| Crystal | Space group | Case | Theory | Remark | Result |
|---|---|---|---|---|---|
| GaSnSe3 | P-31m | +1.5% biaxial strain in the (0001) plane | rVV10 | - | lowest q = 0 optical phonon frequency ν_opt (minus sign if imaginary) 29.49 1/cm |
| RbNa2BN2 | I4/mmm, tetragonal | - | PET-OMAD-S (machine-learned potential) | - | lowest q = 0 optical phonon frequency ν_opt (minus sign if imaginary) 79.65 1/cm; Tr(κ_L)/3 at 300 K 2.374 W/m·K; lattice thermal conductivity κ_⊥ (normal to c) at 300 K 2.690 W/m·K; lattice contribution to the c-axis thermal conductivity at 300 K 1.743 W/m·K; average κ_L at 300 K (isotopically pure) 2.375 W/m·K |
| Zn2Cd2SeTe3 | C2, monoclinic | lattice fixed to that of Zn2Cd2STe3 | PBEsol | - | lowest q = 0 optical phonon frequency ν_opt (minus sign if imaginary) 37.83 1/cm |
| Hf5MnRh4 | P4/mmm | - | PBEsol | - | lowest q = 0 optical phonon frequency ν_opt (minus sign if imaginary) 38.01 1/cm |
| W-Co-Al compound WCo3Al2 | P4/mmm, tetragonal | -0.75% isotropic strain within the (001) plane | HSE06 | - | lowest q = 0 optical phonon frequency ν_opt (minus sign if imaginary) 123.5 1/cm |
| zirconium disulfide | R-3m, rhombohedral | - | optB88-vdW | - | lowest q = 0 optical phonon frequency ν_opt (minus sign if imaginary) 145.8 1/cm |
| ordered GaP0.5Sb0.5 | I-42d, tetragonal | - | PBEsol | - | lowest q = 0 optical phonon frequency ν_opt (minus sign if imaginary) 66.36 1/cm; Tr(κ_L)/3 at 300 K 20.84 W/m·K; lattice thermal conductivity κ_⊥ (normal to c) at 300 K 21.58 W/m·K; lattice contribution to the c-axis thermal conductivity at 300 K 19.34 W/m·K; average κ_L at 300 K (isotopically pure) 21.55 W/m·K |
| Pb4CdS3Se2 | I4mm, tetragonal | +2.25% isotropic strain within the (110) plane | PBEsol | - | lowest q = 0 optical phonon frequency ν_opt (minus sign if imaginary) -49.15 1/cm |
| Mg3Nb2 | R-3m | - | HSE06 | - | lowest q = 0 optical phonon frequency ν_opt (minus sign if imaginary) -88.76 1/cm |
| Li3BiO4 | I-42m | - | PBEsol | - | lowest q = 0 optical phonon frequency ν_opt (minus sign if imaginary) 184.2 1/cm; mean clamped-ion dielectric constant 4.119; n_avg (long-wavelength limit, mean over directions) 2.030 |
| Ag2HgCl2Br2 | C2, monoclinic | sheared by +1.12% between the [001] and [010] axes | r2SCAN | - | lowest q = 0 optical phonon frequency ν_opt (minus sign if imaginary) 14.75 1/cm; mean clamped-ion dielectric constant 3.891; n_avg (long-wavelength limit, mean over directions) 1.972 |
| ordered Zn0.25Cd0.75Te | Pmm2, orthorhombic | - | PBEsol | - | lowest q = 0 optical phonon frequency ν_opt (minus sign if imaginary) 32.37 1/cm |
| cerium iron oxide Ce2FeO4 | I4/mmm, tetragonal | - | SevenNet-l3i5 (machine-learned potential) | doubtful: it relaxed to a cell whose proportions differ from the given one's by over 8% | lowest q = 0 optical phonon frequency ν_opt (minus sign if imaginary) -69.76 1/cm |
| Pb2GeTe2F2 | P-4m2, tetragonal | lattice fixed to that of Ba2GeTe2F2 | PET-MAD-S 1.6 (machine-learned potential) | - | lowest q = 0 optical phonon frequency ν_opt (minus sign if imaginary) -61.56 1/cm |
| orthorhombic antimony triselenide | Pnma, orthorhombic | -3% biaxial strain in (100), no Poisson relaxation | PET-OMat-S+D3(BJ) (machine-learned potential) | - | lowest q = 0 optical phonon frequency ν_opt (minus sign if imaginary) 25.62 1/cm |
| TiSi2C3 | P63mc, hexagonal | +3% [0001] uniaxial strain | r2SCAN | - | lowest q = 0 optical phonon frequency ν_opt (minus sign if imaginary) 52.14 1/cm; Tr(κ_L)/3 at 300 K 115.0 W/m·K; lattice thermal conductivity κ_⊥ (normal to c) at 300 K 150.5 W/m·K; lattice contribution to the c-axis thermal conductivity at 300 K 43.91 W/m·K; average κ_L at 300 K (isotopically pure) 128.4 W/m·K |